cubic SrCl2 / PBE0 / unit cell volume (Z = 4): 343.4 Å³